Simulation summary

Cd2Cr4O9F2 (C2/m) by PBE+U => unit cell volume 412.4 Å³, number of atoms in the cell 34
B3BiNi4O10 (#8) by PBE+U => unit cell volume 380.2 Å³, number of atoms in the cell 36
Mo2NbSe8W (#25) by rVV10 => unit cell volume 260.1 Å³, number of formula units Z 1
AlGaInP3 (#156) by DFT-PBEsol => unit cell volume (Z = 1) 131.5 Å³
FrIF (P21/c) by r2SCAN+rVV10 => unit cell volume 413.0 Å³, number of atoms in the cell 12, volume per atom 34.42 Å³
Ag2CaGeS4 (#23) by AM05 => volume of the unit cell (Z = 2) 341.9 Å³
Bi3C4CsKSe (#6) by r2SCAN+rVV10 => unit cell volume (Z = 2) 581.2 Å³
AlB2N4Sc (#6) by DFT-r2SCAN => volume of the unit cell 70.83 Å³, number of formula units Z 1, volume per atom 8.854 Å³
MoO12W3 (#148) by DFT-PBE => volume of the conventional unit cell (hexagonal axes) 674.3 Å³, number of formula units Z 3
ZrAu2Al (Fm-3m) by EAM (force field) => unit cell volume 310.6 Å³, number of formula units Z 4, volume per atom 19.41 Å³
rhombohedral lanthanum aluminate (#167) by MACE-MPA-0 (machine-learned potential) => unit cell volume (hexagonal axes, 30 atoms) 335.2 Å³
C2SiTa (#186) by DFT-PBE => volume of the unit cell (Z = 2) 99.60 Å³
Heusler Ag2LiSn by DFT-r2SCAN => volume of the conventional unit cell (16 atoms) 289.9 Å³
B2CLaRh2 (#139) by DFT-HSE06 => cell volume V 153.4 Å³, number of formula units Z 2
IrMg3Pt2Y3 (#189) by MACE-MPA-0 (machine-learned potential) => conventional cell volume (9 atoms) 191.8 Å³, volume per atom 21.31 Å³
InSn2 (C2/m) by DFT (LDA) => unit cell volume 153.9 Å³, number of formula units Z 2